Mo3TiC2N2 in #139
functional: PET-MAD-S 1.6 (machine-learned potential)
lowest zone-center optical phonon frequency (negative if imaginary): -255.9 1/cm

AgCO3 in #15
functional: DFT-r2SCAN
formation energy relative to the convex hull: 7 meV/atom
cohesive energy per atom: 4.72 eV atom⁻¹
D_calc: 4.78 g/cm^3

Ir3Rh12Cr in #123
functional: DFT-r2SCAN
dNN(Cr–Rh): 2.68 angstrom
dNN(Rh–Ir): 2.68 angstrom
nearest-neighbour Rh–Rh distance: 2.68 angstrom

Ca2IrZn6 in P-3m1
functional: DFT-r2SCAN
dNN(Ir–Zn): 2.58 angstrom
dNN(Ca–Zn): 3.02 angstrom

In2Ni9Eu in #127
functional: DFT-r2SCAN
nearest-neighbour Ni–Ni distance: 2.36 angstrom
dNN(Ni–In): 2.62 angstrom
dNN(Eu–Ni): 3.03 angstrom

Ru2MnW in #225
functional: DFT-r2SCAN
ε2 at 0.5 eV excluding the intraband (Drude) term: 32
ε2 at 0.75 eV excluding the intraband (Drude) term: 30
ε2 at 1 eV excluding the intraband (Drude) term: 32
ε2 at 1.25 eV excluding the intraband (Drude) term: 27
ε2 at 1.5 eV excluding the intraband (Drude) term: 27
ε2 at 2 eV excluding the intraband (Drude) term: 39

C6H10MnN8O in #2
functional: r2SCAN+rVV10
occupation n_2p per N atom: 3.3
nitrogen 2p band centre (filled states only, valence band top at zero): -5.62 eV
occupation n_1s per H atom: 0.6
hydrogen 1s band centre (filled states only, valence band top at zero): -6.83 eV

Pt2BaSi in #62
functional: DFT-r2SCAN
Re(ε) at 633 nm: -0.55
Im(ε) at 633 nm: 16

Zn2ZrTi in #225
functional: revTPSS
volume per atom: 16 Å3/atom

Ca7Bi3O2 in I4/mmm, +2.4% biaxial strain in the (001) plane, other dimensions held
functional: HSEsol
DOS near EF (about ±0.4 eV): 0.350 states/eV per atom
E(ε) − E(0): 10.64 meV/atom
average of the two in-plane principal stresses (tension taken as positive): 2.680 GPa

AgRh3Ba8 in #166
functional: r2SCAN+rVV10
remark: metallic, and in good metals electrons carry most of the heat
Pugh's ratio B/G: 2.06
longitudinal wave speed cL: 2.05 km/s
shear wave velocity: 1.11 km/s
vm: 1.24 km/s
TD: 106 K
κ_min: 0.19 W/m-K

MnCsH3 in #194
functional: DFT-HSE06
computed E_gap: 2.4 eV

NiAs-type TiSb
functional: DFT-r2SCAN
magnitude of ms(Ti) with SOC: 0.30 μB

In3AuO6 in #2
functional: DFT-r2SCAN
effective mass of electrons at an angle of 19° to the crystallographic c axis: 0.21 m0
electron effective mass at 11° from the normal to the ac plane: 0.24 m0
mn* at 19° to the bc-plane normal: 0.29 m0

CrCoNiO4 in #91
functional: r2SCAN+U
formation energy relative to the convex hull: 22 meV/atom
D_calc: 5.50 g/cm^3

HgCaNaSb in #216
functional: r2SCAN+rVV10
volume per atom: 26 Å3/atom